Calculated properties

formula  symmetry  functional  remark  result
SnHfSi2O8  Immm  MACE-MPA-0 (machine-learned potential)  -  volume of the unit cell (24 atoms) 245.1 Å³
SnTiSr2O6  Pmm2  rigid-ion Morse (force field)  doubtful  unit cell volume (10 atoms) 127.8 Å³
Al9Cu2Sr  I41/amd  r2SCAN  -  conventional cell volume 821.3 Å³; number of atoms in the cell 48
In4K  I4/mmm  r2SCAN  -  unit cell volume (10 atoms) 299.5 Å³
Ge5Sn  P3m1  WC  -  unit cell volume (6 atoms) 152.7 Å³
NiCoSi2Ge2  R-3m  PBEsol  -  unit cell volume (hexagonal axes, Z = 3) 246.9 Å³
Sn4Ni6Pd  P3m1  MACE-MPA-0 (machine-learned potential)  -  unit cell volume 168.7 Å³; number of atoms in the cell 11; volume per atom 15.34 Å³
HfZrS4  I-4m2  PBE  -  cell volume 282.5 Å³; number of formula units Z 2
Cr3AlCd2S8  R-3m  r²SCAN+rVV10  -  volume of the conventional unit cell (hexagonal axes, Z = 3) 807.4 Å³; volume per atom 19.22 Å³
TbNi4P2  P42/mnm  PBE  -  volume of the unit cell (14 atoms) 181.6 Å³
ZrSiS  P4/nmm  PET-MAD-S 1.6+D3(BJ) (machine-learned potential)  -  cell volume (Z = 2) 100.7 Å³
SnMnF6  Fm-3m  r2SCAN  -  cell volume (32 atoms) 535.7 Å³